At the HSE06+SOC level, electrons in MgNb2O6 in Pbcn (remark: The electrons are so heavy that they may hop rather than move in bands, which the calculation assumes) shows a Seebeck coefficient S at T = 900 K and doping concentration 1e+18 cm⁻³ of -854 μV/K, a Seebeck coefficient S at T = 900 K and doping concentration 1e+19 cm⁻³ of -656 μV/K, a Seebeck coefficient S at T = 900 K and doping concentration 1e+20 cm⁻³ of -457 μV/K and a Seebeck coefficient S at T = 900 K and doping concentration 1e+21 cm⁻³ of -260 μV/K.

At the HSE06+SOC level, free carriers (electrons) in trigonal Cs2PtC2 in P-3m1, #164 shows a Seebeck coefficient S at T = 900 K and doping concentration 1e+18 cm⁻³ of -651 μV/K, a Seebeck coefficient S at T = 900 K and doping concentration 1e+19 cm⁻³ of -455 μV/K, a Seebeck coefficient S at T = 900 K and doping concentration 1e+20 cm⁻³ of -272 μV/K and a Seebeck coefficient S at T = 900 K and doping concentration 1e+21 cm⁻³ of -121 μV/K.